crystal & symmetry & case & theory & remark & result \\
\hline
monoclinic HfO$_2$ & - & defect pair of a nitrogen-on-oxygen substitution and fluorine in an interstitial position & HSE & N_O–F_i can rearrange into a lower defect & net spin moment at charge -2 0 μ_B \\
CaF$_2$ & Fm-3m & defect pair of a sodium-on-calcium substitution and hydrogen in an interstitial position & HSE & - & net spin moment at charge +1 1 μ_B; net spin moment at charge 0 0 μ_B; net spin moment at charge -2 0 μ_B \\
HfZrO4 & Pc & Mg on Hf's site next to interstitial H, an ordered alloy & HSE & - & net spin moment at charge -1 0 μ_B; net spin moment at charge -3 0 μ_B \\
α-quartz GeO$_2$ & P3$_1$21 & defect pair of a germanium monovacancy and hydrogen in an interstitial position & HSE & v_Ge–H_i(+1) can rearrange into a lower defect; v_Ge–H_i can rearrange into a lower defect & net spin moment at charge +1 0 μ_B \\
Si & - & defect pair of substitutional platinum and sodium in an interstitial position & HSE & - & net spin moment at charge +2 1 μ_B \\
4H-SiC & - & defect pair of an arsenic-on-silicon substitution and hydrogen in an interstitial position & HSE & - & net spin moment at charge +2 0 μ_B; net spin moment at charge 0 0 μ_B \\
baddeleyite (ZrO$_2$) & - & defect pair of a gallium-on-zirconium substitution and fluorine in an interstitial position & HSE & Ga_Zr–F_i(+1) can rearrange into a lower defect; a lower state of Ga_Zr–F_i(+1) may be missing & net spin moment at charge +1 1 μ_B \\
α-quartz SiO$_2$ & P3$_2$21 & defect pair of a boron-on-silicon substitution and a carbon-on-silicon substitution & HSE & the host may rearrange around B_Si–C_Si(+1) & net spin moment at charge +1 2 μ_B \\
wurtzite GaN & P63mc & Al on Ga's site & HSE & - & net spin moment at charge 0 0 μ_B \\
Si$_2$N$_2$O & Cmc2$_1$ & defect pair of a boron-on-silicon substitution and hydrogen in an interstitial position & HSE & - & net spin moment at charge +1 1 μ_B; net spin moment at charge 0 0 μ_B \\
beta-Si$_3$N$_4$ & - & defect pair of an oxygen-on-nitrogen substitution and hydrogen in an interstitial position & HSE & the host may rearrange around O_N–H_i(0) & net spin moment at charge 0 0 μ_B \\
AlN & - & defect pair of a lithium-on-aluminum substitution and a scandium-on-aluminum substitution & HSE & another spin is within 0.1 eV & net spin moment at charge +1 3 μ_B \\
InGaZnO$_4$ & P2/m & defect pair of a tungsten-on-indium substitution and hydrogen in an interstitial position, alloy with ordered site occupancy & HSE & - & net spin moment at charge +3 1 μ_B; net spin moment at charge +2 2 μ_B \\
CdTe & - & defect pair of a chlorine-on-tellurium substitution and a tellurium monovacancy & HSE & - & net spin moment at charge +3 0 μ_B \\
α-Al$_2$O$_3$ & R-3c & defect pair of a gallium-on-aluminum substitution and a titanium-on-aluminum substitution & HSE & - & net spin moment at charge +1 0 μ_B; net spin moment at charge 0 1 μ_B; net spin moment at charge -1 2 μ_B; net spin moment at charge -3 2 μ_B \\
Cu$_2$O & Pn-3m & chlorine-on-oxygen substitution & HSE & - & net spin moment at charge +1 0 μ_B \\
zinc-blende GaAs & F-43m & Cu on Ga's site next to Mg on Ga's site & HSE & - & net spin moment at charge -2 1 μ_B; net spin moment at charge -3 0 μ_B \\
h-BN & P63/mmc & C on B's site next to interstitial H & HSE & - & net spin moment at charge +2 0 μ_B; net spin moment at charge 0 0 μ_B \\
ZrSiO$_4$ & I4$_1$/amd & defect pair of a nitrogen-on-oxygen substitution and a phosphorus-on-silicon substitution & HSE & - & net spin moment at charge +2 0 μ_B; net spin moment at charge +1 1 μ_B; net spin moment at charge 0 0 μ_B; net spin moment at charge -2 0 μ_B \\
A-La$_2$O$_3$ & - & defect pair of a zirconium-on-lanthanum substitution and hydrogen in an interstitial position & HSE & - & net spin moment at charge +2 0 μ_B; net spin moment at charge 0 0 μ_B; net spin moment at charge -2 0 μ_B \\
wurtzite BeO & - & lithium-on-beryllium substitution & HSE & - & net spin moment at charge +1 2 μ_B; net spin moment at charge 0 1 μ_B; net spin moment at charge -1 0 μ_B \\
beta-Ga$_2$O$_3$ & - & defect pair of a carbon-on-oxygen substitution and a zirconium-on-gallium substitution & HSE & - & net spin moment at charge +1 0 μ_B; net spin moment at charge -1 0 μ_B \\
MgO & Fm-3m & Al on Mg's site next to Al on Mg's site & HSE & - & net spin moment at charge +2 0 μ_B \\
rhombohedral LaAlO$_3$ & R-3c & defect pair of a calcium-on-lanthanum substitution and a hafnium-on-aluminum substitution & HSE & - & net spin moment at charge +1 1 μ_B; net spin moment at charge 0 0 μ_B \\